Calculated properties

r2SCAN+rVV10 gives PbFCl-type calcium fluorobromide a volume of the unit cell of 118.7 Å³, a number of atoms in the cell of 6 and a volume per atom of 19.79 Å³.
DFT-PBEsol predicts that Zr3Si4C7 in R3m has a volume of the unit cell (hexagonal axes) of 533.0 Å³ and a number of atoms in the cell of 42.
revTPSS gives Mg4Rh3Ir in R-3m a volume of the unit cell (hexagonal axes) of 353.9 Å³ and a number of formula units Z of 3.
revPBE+D3 predicts that Na3MoO4Cl in P4/nmm (remark: D3 may have made this false) has a volume of the unit cell of 299.5 Å³ and a number of formula units Z of 2.
r2SCAN+rVV10 predicts that CuAu2TaTe4 in I222 has a volume of the unit cell (16 atoms) of 455.4 Å³ and a volume per atom of 28.46 Å³.
optB86b-vdW gives Cs2Hg3S4 in Ibam a volume of the unit cell of 1053 Å³, a number of atoms in the cell of 36 and a volume per atom of 29.25 Å³.
DFT-r2SCAN gives KSrP in Pnma a volume of the unit cell of 382.6 Å³ and a number of formula units Z of 4.
DFT-r2SCAN gives nickel germanide in Pm-3m a volume of the unit cell of 25.30 Å³ and a number of formula units Z of 1.
DFT-PBEsol predicts that PbMg3TeSSe2 in Cm has a volume of the unit cell of 455.2 Å³ and a number of atoms in the cell of 16.
DFT-r2SCAN predicts that ZnTaAsO6 in P2/m has a volume of the unit cell (18 atoms) of 194.8 Å³ and a volume per atom of 10.82 Å³.
r2SCAN+rVV10 gives Bi3AsTe6 in R3m a volume of the unit cell (hexagonal axes, 30 atoms) of 1001 Å³ and a volume per atom of 33.37 Å³.
PBE+D3(BJ) gives ordered NbS1.5Te0.5 in P3m1 a volume of the unit cell of 121.1 Å³, a number of atoms in the cell of 6 and a volume per atom of 20.19 Å³.